Calculated properties

Q: What does r2SCAN give for Sc2Pd5Ga [Pbam]?
A: The unit cell volume (Z = 2) is 251.8 Å³.